Simulation summary

r2SCAN gives Ca2Pd5As2 (P4/mmm, tetragonal) a volume-normalised absorption cross-section of a small spherical particle in water over 400–700 nm of 23 μm²/μm³ and a volume-normalised absorption cross-section of a small spherical particle in water over 700–1350 nm of 5.5 μm²/μm³. r2SCAN predicts that Zr2RuZn (P4/mmm, tetragonal) has a min. optical phonon freq. at Γ (imag. as negative) of 112.8 cm^-1. r2SCAN gives BaSr2Zn9 (R-3m, rhombohedral) a hyperbolic spectral bandwidth Δ(ħω) of 0.00 eV and a mean imaginary dielectric constant ε₂ due to interband transitions at wavelengths of 800 to 2500 nm of 57. r2SCAN gives ordered Mg0.5Hg0.5Se0.25Te0.75 (P-4m2, tetragonal) a cell volume per atom of 33.1 A^3/atom. r2SCAN+rVV10 predicts that TiN (100) [Fm-3m]/Cs2S3 (110) [Cmc21] (remark: this method failed a lab check: work of separation) has an ideal work of separation (W_sep) of 0.406 J/m^2. r2SCAN shifted to the HSE06 gap predicts that BaAsO2Cl (Cmcm, orthorhombic) has a long-wavelength limit of the optical refractive index n_∞ of 1.90, a high-frequency dielectric constant of 3.60, a refractive index at a wavelength of 589 nm of 1.93, a Δn(λ → ∞) of 0.150, a Δn(589 nm) of 0.160 and an Abbe number of 35. HSE06 gives RbGeCl5 (Imm2, orthorhombic) a calculated minimum vertical gap between the valence and conduction bands of 4.12 eV and a calculated fundamental gap including spin–orbit effects of 4.12 eV. r2SCAN+rVV10 with HSE06 band edges predicts that Sb (0001) [R-3m] deposited on CaCO3 (0001) [R-3c] (remark: this method failed a lab check: a barrier's change between two metals on one substrate) has a barrier height Φ_Bn of 3.77 eV and a barrier height Φ_Bp of 3.36 eV. r2SCAN+DMFT at 600 K, paramagnetic, with an assumed rate for phonons predicts that Sr5Ti5O13 (P-1, triclinic) (remark: with mostly assumed scattering) has a ρ_DMFT(600 K) of 402 μΩ-cm. PBEsol predicts that the (11-20) surface of V4C2PS (P-6m2) (7.6 Å film) has an average nearest-neighbor distance ⟨d_NN⟩ of 2.049 Å, a separation of the film's two opposite outermost atomic planes of 8.877 Å and a minimum distance between any two atoms of 1.909 Å. r2SCAN+rVV10 predicts that AgCu2TaTe4 (I-42m, tetragonal) (spin-paired calculation) has a ΔE_f of -0.08 eV atom⁻¹. r2SCAN+U+rVV10 gives Pb2MnO3 (Pmmn, orthorhombic) a ρ_calc of 8.04 g/cm^3 and an E_hull (compound itself excluded from the hull) of 112 meV/atom. r2SCAN+rVV10 predicts that La6PtAs2S3 (C2/m) has a cell volume per atom of 27.1 A^3/atom. Stillinger-Weber (force field) gives ordered Cd0.5Hg0.5Se0.25Te0.75 (Pmm2, orthorhombic) a cell volume per atom of 32.3 A^3/atom. r2SCAN predicts that CuPdAsSe2 (Cmc21, orthorhombic) has a single-crystal elastic constant C44 of 18.0 GPa, a single-crystal elastic constant C55 of 30.6 GPa and a single-crystal elastic constant C66 of 33.9 GPa. r2SCAN gives RbCuF3 (I4/mcm, tetragonal) an electron effective mass m* of 3.40 m_e.